Calculated properties

Task: estimate the r2SCAN+rVV10 with HSE06 band edges result for a H interstitial defect (H$_{i}$) in SbAs$_3$Se$_6$ (P2$_1$/m) (in the growth that favours it most).
Answer: formation energy with Fermi level in mid gap 1.12 eV

Q: What does r2SCAN give for ScPdIn (P-62m)?
A: The resistivity times mean free path along worst axis is 24.4 ×10⁻¹⁶ Ω m².